[r2SCAN+rVV10] WSeS (P-3m1, trigonal), 300 K: 50% thermal conductivity accumulation frequency = 76 cm^-1, 90% thermal conductivity accumulation frequency = 117 cm^-1
[r2SCAN meta-GGA] scheelite-type SmAsO4, 600 K: 50% thermal conductivity accumulation frequency = 70 cm^-1, 90% thermal conductivity accumulation frequency = 208 cm^-1
[r2SCAN meta-GGA] LiUO2(BO3) (P21/c, monoclinic), 600 K: 50% thermal conductivity accumulation frequency = 45 cm^-1, 90% thermal conductivity accumulation frequency = 202 cm^-1
[r2SCAN+rVV10] rubidium lanthanum cerium selenide Rb4La3CeSe8 (R-3m, rhombohedral), 600 K: 50% thermal conductivity accumulation frequency = 48 cm^-1, 90% thermal conductivity accumulation frequency = 98 cm^-1
[r2SCAN meta-GGA] NaBa4B3N6 (Im-3m, cubic), 300 K: 50% thermal conductivity accumulation frequency = 50 cm^-1, 90% thermal conductivity accumulation frequency = 115 cm^-1
[r2SCAN+U] magnesium nickel vanadium oxide Mg30NiVO32 (P4/mmm, tetragonal), 300 K: 50% thermal conductivity accumulation frequency = 72 cm^-1, 90% thermal conductivity accumulation frequency = 315 cm^-1
[r2SCAN+rVV10] barium aluminum arsenide Ba3Al2As4 (Pnma, orthorhombic), 600 K: 50% thermal conductivity accumulation frequency = 29 cm^-1, 90% thermal conductivity accumulation frequency = 91 cm^-1
[r2SCAN meta-GGA] Al4C2SeS (I-4, tetragonal), 300 K: 50% thermal conductivity accumulation frequency = 92 cm^-1, 90% thermal conductivity accumulation frequency = 237 cm^-1